{"formula": "Mg2Ni3In", "sg": "R-3m", "xc": "hybrid DFT (HSE06)", "remark": "doubtful: it includes the strain energy of another functional's geometry", "E_f [eV atom⁻¹]": -0.13}
{"formula": "MnPt3Sb8", "sg": "R-3", "xc": "DFT (r2SCAN)", "E_f [eV atom⁻¹]": -0.41}
{"formula": "HfZrPdZn", "sg": "P4mm", "xc": "DFT (r2SCAN)", "E_f [eV atom⁻¹]": -0.43}
{"formula": "WPd12Zn3", "sg": "P4/mmm", "xc": "DFT (r2SCAN)", "E_f [eV atom⁻¹]": -0.27}
{"formula": "Al4BN5", "sg": "R3m", "xc": "SevenNet-0 (machine-learned potential)", "E_f [eV atom⁻¹]": -1.21}
{"formula": "CaTi2O4", "sg": "Cmcm", "xc": "r2SCAN+U", "E_f [eV atom⁻¹]": -3.28}
{"formula": "SrMgIn", "sg": "P4/nmm", "xc": "DFT (r2SCAN)", "E_f [eV atom⁻¹]": -0.43}
{"formula": "TlRaVS4", "sg": "P2_1/m", "xc": "r2SCAN+rVV10", "E_f [eV atom⁻¹]": -1.31}
{"formula": "W2Pt2AgAu", "sg": "Imma", "xc": "DFT (r2SCAN)", "E_f [eV atom⁻¹]": -0.13}
{"formula": "Au8Li", "sg": "I4/mmm", "xc": "r2SCAN+rVV10", "E_f [eV atom⁻¹]": -0.15}
{"formula": "NbMo2W", "sg": "Ama2", "xc": "PET-OMat-S (machine-learned potential)", "E_f [eV atom⁻¹]": 0.06}
{"formula": "CaReB4", "sg": "Pbam", "xc": "DFT (r2SCAN)", "E_f [eV atom⁻¹]": -0.44}
{"formula": "Fe2Rh", "sg": "P4/mmm", "xc": "DFT (r2SCAN)", "E_f [eV atom⁻¹]": -0.19}
{"formula": "BiZnIn2O6", "sg": "R3", "xc": "DFT (r2SCAN)", "E_f [eV atom⁻¹]": -1.49}
{"formula": "CdMoTeO6", "sg": "P-421m", "xc": "DFT (PBEsol)", "E_f [eV atom⁻¹]": -1.55}
{"formula": "MgRh3Si7", "sg": "R-3c", "xc": "DFT (r2SCAN)", "E_f [eV atom⁻¹]": -0.48}